{"compound": "Ba4GeAs4", "space_group": "P-43n", "method": "r²SCAN+rVV10", "net magnetic moment [μB/formula unit]": 0.00}
{"compound": "triclinic NaMn₂SbTe", "space_group": "No. 1", "method": "r²SCAN+rVV10", "net magnetic moment [μB/formula unit]": 0.00}
{"compound": "orthorhombic Cs₄RbTh₁₀Ga₂₄", "space_group": "No. 25", "method": "r²SCAN+rVV10", "net magnetic moment [μB/formula unit]": 0.00}
{"compound": "Cu3Au-type PtNi₃", "method": "MS2", "net magnetic moment [μB/formula unit]": 2.77}